Compound & Symmetry & Method & Result & lab value \\
\hline
zinc-blende BePo & F4̄3m, No. 216 & HSE06 & computed least direct gap 2.46 eV & - \\
RbKTi₄(PO₄)₆ & R3̄, No. 148 & HSE06 & computed least direct gap 4.51 eV; computed band gap with spin-orbit coupling 4.49 eV & - \\
Mg₂Al₃O₆ & I4̄3m, No. 217 & HSE06 & computed least direct gap 2.90 eV; density 2.46 g/cm³; energy above competing phases 127 meV/atom & - \\
SrP2O6 & P21/c & HSE06 & computed least direct gap 7.48 eV; computed band gap with spin-orbit coupling 7.48 eV & SrP2O6 (amorphous): optical gap = 6.8 eV (metaphosphate glass, thin sample, edge at 180 nm, VUV transmission edge) \\